{"formula": "BaZr2N3", "sg": "No. 71", "xc": "r2SCAN meta-GGA", "cell volume V [Å³]": 190.0, "number of formula units Z": 2, "volume per atom [Å³]": 15.83}
{"formula": "Ti3NbGe2", "sg": "No. 193", "xc": "r2SCAN meta-GGA", "cell volume V (12 atoms) [Å³]": 194.0}
{"formula": "hcp osmium", "xc": "DFT (PBE)", "cell volume V [Å³]": 28.25, "number of atoms in the cell": 2, "volume per atom [Å³]": 14.13}
{"formula": "HoNiBi", "sg": "No. 216", "xc": "r2SCANh", "cell volume V (Z = 4) [Å³]": 261.0}